First-principles data

At the DFT-r2SCAN level, BaAu2O4 (space group #88) shows a distance to the next valence band of 0.00 eV.
According to DFT-r2SCAN, KSc(SO4)2 (space group #12) has a distance to the next valence band of 0.06 eV.
At the DFT-r2SCAN level, KPaUO6 (space group #74) shows a distance to the next valence band of 0.06 eV.
According to r²SCAN+rVV10, CsLiPb2Br6 (space group R3) has a distance to the next valence band of 0.88 eV.
At the r²SCAN+rVV10 level, Tl2TeBr6 (space group #128) shows a distance to the next valence band of 0.00 eV.
According to DFT-r2SCAN, Ho2(C2O4)(HPO3)2·4H2O (space group #2) has a distance to the next valence band of 0.04 eV.
According to DFT-r2SCAN, GaMoO4F (space group #129) has a distance to the next valence band of 0.44 eV.
At the r²SCAN+rVV10 level, Zn2AsAt (space group I-42d) shows a distance to the next valence band of 0.00 eV.
At the DFT-r2SCAN level, K2Sn2Ge2O7 (space group P-3m1) shows a distance to the next valence band of 1.29 eV.
At the DFT-r2SCAN level, Tl2MgF8 (space group #12) shows a distance to the next valence band of 0.06 eV.
At the r²SCAN+rVV10 level, FrCl5 (space group #12) shows a distance to the next valence band of 0.04 eV.
At the DFT-r2SCAN level, RaAc2PdO5 (space group P4/mbm) shows a distance to the next valence band of 0.00 eV.
According to DFT-r2SCAN, huntite-type TmAl3(BO3)4 has a distance to the next valence band of 0.00 eV.
According to DFT-r2SCAN, In2F3 (space group #2) has a distance to the next valence band of 1.86 eV.
According to r²SCAN+rVV10, Rb2Pb2S3 (space group #15) has a distance to the next valence band of 0.28 eV.
According to r²SCAN+rVV10, SrIn2P2 (space group #11) has a distance to the next valence band of 0.25 eV.
According to r²SCAN+rVV10, C12H20N2O5 (space group P-1) has a distance to the next valence band of 0.00 eV.
At the r²SCAN+rVV10 level, AgGa5Te8 (space group #5) shows a distance to the next valence band of 0.05 eV.
According to DFT-r2SCAN, TlAsF6 (space group R-3) has a distance to the next valence band of 1.19 eV.
According to r²SCAN+rVV10, K2AgCdCl5 (space group #36) has a distance to the next valence band of 0.00 eV.
At the r²SCAN+rVV10 level, HBr phase III shows a distance to the next valence band of 0.36 eV.
According to DFT-r2SCAN, BaBiIO6 (space group #149) has a distance to the next valence band of 0.70 eV.
According to r²SCAN+rVV10, C15H18INO (space group #2) has a distance to the next valence band of 0.14 eV.
At the DFT-r2SCAN level, epsilon-Bi2O3 shows a distance to the next valence band of 0.10 eV.